DFT results

GGA-PBEsol predicts that ZnCdO2 (space group No. 156) has a unit cell volume of 55.48 Å³ and a number of formula units Z of 1.
GGA-PBEsol gives In2BAl2Sb5 (space group No. 44) a unit-cell volume of 570.1 Å³ and a number of atoms in the cell of 20.
MACE-MPA-0 (machine-learned potential) gives Fe5Ge3 (space group No. 229) a unit-cell volume (Z = 2) of 193.0 Å³.
GGA-PBE gives PbSnTe3 (space group R3m) a cell volume V (hexagonal axes, Z = 3) of 502.4 Å³.
SOGGA predicts that Cd7S4Te3 (space group No. 44) has a unit cell volume (Z = 2) of 788.4 Å³.
GGA-PBEsol predicts that GaIn2N3 (space group No. 6) has a cell volume V (Z = 2) of 168.5 Å³ and a volume per atom of 14.04 Å³.
r2SCAN+rVV10 gives RhCa6Sb2 (space group No. 189) a unit-cell volume (Z = 1) of 261.4 Å³ and a volume per atom of 29.05 Å³.
GGA-PBEsol gives LaNbO4 (space group Pmc21) a conventional cell volume of 162.7 Å³ and a number of atoms in the cell of 12.